Si$_3$Ti$_5$ [P6$_3$/mcm, no. 193]; DFT (r2SCAN); unit cell volume (16 atoms): 246.6 Å³; volume per atom: 15.41 Å³
ordered Ge$_{0.75}$Sn$_{0.25}$ [P$\bar{3}$m1, no. 164]; TPSS; volume of the unit cell (8 atoms): 213.2 Å³; volume per atom: 26.65 Å³
Ge$_2$Li$_4$OS$_5$ [Cm, no. 8]; hybrid DFT (HSE06); unit cell volume (24 atoms): 434.6 Å³
wurtzite CdO; DFT (r2SCAN); cell volume: 65.87 Å³; number of atoms in the cell: 4